Calculated properties

At the r²SCAN level, GaInNAs [P3m1] shows a unit cell volume of 75.92 Å³ and a number of atoms in the cell of 4. According to r²SCAN, CrCs$_{4}$SeS$_{3}$ [Cm] has a unit cell volume of 684.4 Å³ and a number of formula units Z of 2. According to HISS, Pt$_{3}$S$_{8}$ [R$\bar{3}$] has a unit cell volume (hexagonal axes, Z = 3) of 590.9 Å³. At the GGA-PBEsol level, Mg$_{4}$AsBrCl$_{4}$ [Amm2] shows a unit cell volume (Z = 2) of 507.1 Å³. According to GFN1-xTB (tight binding), SiC$_{7}$ [Cm] has a unit cell volume of 111.3 Å³ and a number of formula units Z of 2. At the r²SCAN level, Fr2NaInF6 [Fm-3m] shows a unit cell volume of 732.2 Å³, a number of formula units Z of 4 and a volume per atom of 18.31 Å³. According to LDA, RuMnCo$_{2}$Sc$_{2}$Ge$_{4}$ [C222] (remark: not the ground state; doubtful) has a unit cell volume of 297.2 Å³ and a number of atoms in the cell of 20. At the GGA-PBEsol level, Ta2NbAu [P4/mmm] shows a unit cell volume (4 atoms) of 69.59 Å³. According to r²SCAN, UNiGa [P-62m] has a unit cell volume (Z = 3) of 156.0 Å³. At the r2SCAN+D3(BJ) level, C4H12F4O2Se2Sn2 [P-1] shows a unit cell volume of 306.0 Å³ and a number of formula units Z of 1. According to HSE, Ti$_{4}$O$_{5}$ [I4/m] has a unit cell volume of 177.9 Å³, a number of atoms in the cell of 18 and a volume per atom of 9.884 Å³. According to r²SCAN, Ti$_{4}$AsSiN$_{2}$ [P$\bar{6}$m2] has a unit cell volume of 100.8 Å³ and a number of atoms in the cell of 8. According to PBEsol+SOC, Nb has a unit cell volume of 35.52 Å³, a number of atoms in the cell of 2 and a volume per atom of 17.76 Å³. According to r2SCAN+U, RbV(SO4)2 [R-3] has a unit cell volume (hexagonal axes, Z = 3) of 504.4 Å³ and a volume per atom of 14.01 Å³. At the r2SCAN+rVV10 level, Ni$_{2}$LuGe$_{2}$ [I4/mmm] shows a unit cell volume (Z = 2) of 152.4 Å³. According to r²SCAN, In$_{2}$Pd$_{6}$Te [P$\bar{6}$2m] has a unit cell volume of 156.0 Å³ and a number of formula units Z of 1. According to PET-OMAD-S (machine-learned potential), CdAlSbS [R3m] has a unit cell volume (hexagonal axes) of 321.1 Å³ and a number of formula units Z of 3. According to r2SCAN+rVV10, In$_{2}$SiTe$_{5}$ [P$\bar{1}$] has a unit cell volume (80 atoms) of 2663 Å³. According to B1WC, Sr$_{3}$GeO [Imma] has a unit cell volume of 500.4 Å³, a number of formula units Z of 4 and a volume per atom of 25.02 Å³. At the r²SCAN level, Ga$_{2}$Ti$_{6}$C [Fm$\bar{3}$m] shows a unit cell volume (36 atoms) of 547.8 Å³. At the GGA-PBE level, Mg$_{2}$SrAs$_{2}$ [P$\bar{3}$m1] shows a unit cell volume of 127.2 Å³ and a number of atoms in the cell of 5. At the GGA-PBEsol level, InGaAlBSb4 [I-4] shows a unit cell volume of 430.6 Å³ and a number of formula units Z of 2. At the r²SCAN level, AgYS$_{2}$ [I4$_{1}$md] shows a unit cell volume of 351.8 Å³ and a number of formula units Z of 4. According to GGA-PBEsol, Cs2AuBr [R3m] has a unit cell volume (hexagonal axes, 12 atoms) of 544.7 Å³. At the r²SCAN level, YZr2Sn [I4/mmm] shows a unit cell volume of 194.6 Å³ and a number of atoms in the cell of 8. According to r²SCAN, InTi$_{3}$O [Pm$\bar{3}$m] has a unit cell volume (5 atoms) of 74.55 Å³. At the r²SCAN level, Zr4PdSi [P4/mcc] shows a unit cell volume (Z = 2) of 238.1 Å³. At the r²SCAN level, IrTi$_{15}$S$_{32}$ [R3m] shows a unit cell volume (hexagonal axes) of 2808 Å³ and a number of atoms in the cell of 144. At the r2SCAN+U level, MgFeO$_{4}$B warwickite shows a unit cell volume of 270.2 Å³ and a number of atoms in the cell of 28. According to GGA-PBEsol, MnMoC [Fdd2] has a unit cell volume of 525.6 Å³ and a number of atoms in the cell of 48. According to LDA, tetradymite-type Bi2SeTe2 [R-3m] has a unit cell volume (hexagonal axes) of 458.2 Å³, a number of formula units Z of 3 and a volume per atom of 30.55 Å³. According to r2SCAN+U+rVV10, K2MnCl6 [Fm-3m] has a unit cell volume (Z = 4) of 877.3 Å³.